In₂Th₃C [P4₁32, #213] | r²SCAN | bulk modulus 86 GPa
RhZr₂As [Amm2, #38] | r²SCAN | plasma frequency 3.12 eV | rms Fermi velocity 3.00 ×10⁵ m/s | resistivity times mean free path 16.6 ×10⁻¹⁶ Ω m² | lowest plasma frequency 2.22 eV | highest plasma frequency 3.65 eV | resistivity times mean free path along best axis 12.8 ×10⁻¹⁶ Ω m²
Ga3AlO6 [R-3], Ho on Ga's site, site 6c at 0 0 0.18, in the growth that favours it most | r2SCAN with HSE06 band edges | formation energy with Fermi level at valence band top (charge +1) 0.76 eV | formation energy with Fermi level at valence band top (charge 0) 1.65 eV
ordered Mg₂Ge₀.₅Si₀.₅ [P4/mmm, #123], T/K = 600 | r²SCAN | cubic forces at classical thermal displacements percent of harmonic 27 | four phonon percent of heat carrying phonons scattering 13 | tunnelling percent of conductivity 7
InNaRb₂Sb₂ [Ibam, #72] | r2SCAN+rVV10 | distance to the next valence band 0.08 eV
TaLiF₆ [R3̄, #148] | r²SCAN | quadrupole coupling size (Ta) 53.8 MHz | highest NQR line (Ta) 11.5 MHz | field gradient Vzz (F) 4.98 ×10²¹ V/m² | field gradient's asymmetry (F) 0.09
Tutton salt Tl₂Cu(SeO₄)₂·6H₂O | r2SCAN shifted to the HSE06 gap | refractive index at 589 nm (at 46° from c) 1.63 | refractive index at 589 nm (along b) 1.64 | refractive index at 589 nm (at 32° from a) 1.65; vs measured: refractive index = 1.6565 (monoclinic, single crystal, at 589 nm, middle principal value)
SnPb₇Te₈ [Fm3̄m, #225] | r2SCAN+rVV10 | highest mode slope 3.4 cm-1/GPa | highest mode Gruneisen parameter 1.40 | least Gruneisen parameter of modes from 50 cm-1 1.2 | bulk modulus 45 GPa